Formula	Symmetry	Method	Result
trigonal CaZn$_2$AsBi	P3m1	PBE	unit cell volume (Z = 1) 123.7 Å³; volume per atom 24.74 Å³
filled beta-Mn-type Re$_2$Mo$_3$C	-	r2SCAN	unit cell volume (Z = 4) 328.6 Å³; volume per atom 13.69 Å³
orthorhombic TiSrSi$_2$O$_7$	Cmcm	HSE06	unit cell volume 552.0 Å³; number of formula units Z 4
Ga4NPAs2	R3m	PET-MAD-S 1.6 (machine-learned potential)	unit cell volume (hexagonal axes) 459.0 Å³; number of formula units Z 3
orthorhombic bismuth tellurobromide	Pnma	r2SCAN+D4	cell volume V 409.9 Å³; number of formula units Z 4
rhombohedral Li$_2$RbSb	R-3m	WC	cell volume V (hexagonal axes, 12 atoms) 353.3 Å³
cubic gold dioxide	Fd-3m	PBE	volume of the unit cell (48 atoms) 803.5 Å³
trigonal Ga$_3$InN$_3$As	P3m1	PET-OMat-S (machine-learned potential)	unit-cell volume 123.4 Å³; number of formula units Z 1
monoclinic AcCeK$_2$O$_4$	P2/m	r2SCAN+U	conventional cell volume (8 atoms) 152.6 Å³; volume per atom 19.08 Å³
monoclinic C$_{12}$H$_{12}$S$_4$	P2$_1$/c	r2SCAN+D3(BJ)	unit cell volume 1122 Å³; number of formula units Z 4; volume per atom 10.02 Å³
trigonal cesium titanium iodide	P-3m1	rev-vdW-DF2	unit-cell volume 366.7 Å³; number of formula units Z 1
rhombohedral ScIn$_2$LaO$_6$	R3	PBEsol	cell volume (hexagonal axes) 398.5 Å³; number of atoms in the cell 30
orthorhombic IrTaSi	Pnma	r2SCAN	cell volume (12 atoms) 176.0 Å³; volume per atom 14.67 Å³
WMnBe	Cmcm	r2SCAN	cell volume V (24 atoms) 284.4 Å³
211 MAX phase AlNb$_2$C	-	PET-OMat-S (machine-learned potential)	unit cell volume 118.6 Å³; number of atoms in the cell 8
NaLiWO4	I-4	PET-OMat-S (machine-learned potential)	unit cell volume (14 atoms) 238.2 Å³
monoclinic AuPt$_2$La	C2/m	PBEsol	cell volume 151.0 Å³; number of atoms in the cell 8
hexagonal ZnCoFe	P6$_3$/mmc	r2SCAN	volume of the unit cell 71.58 Å³; number of formula units Z 2; volume per atom 11.93 Å³
hexagonal Be$_3$SrO$_4$	P-62c	r2SCANh	unit cell volume (16 atoms) 161.4 Å³; volume per atom 10.09 Å³
rhombohedral AsSeBr	R3m	rev-vdW-DF2	unit cell volume (hexagonal axes) 235.4 Å³; number of atoms in the cell 9
monoclinic Sc$_3$Te$_4$	C2/m	PET-OMat-S (machine-learned potential)	unit cell volume (Z = 2) 406.2 Å³
cubic SnAuSb	P2$_1$3	HSE06	unit cell volume (Z = 4) 295.9 Å³
GdY5Ag4Al2	I4/mmm	SevenNet-0 (machine-learned potential)	volume of the conventional unit cell (24 atoms) 583.9 Å³
monoclinic Pd$_7$Pt$_3$Fe$_2$	C2/m	r2SCAN	unit-cell volume 351.5 Å³; number of atoms in the cell 24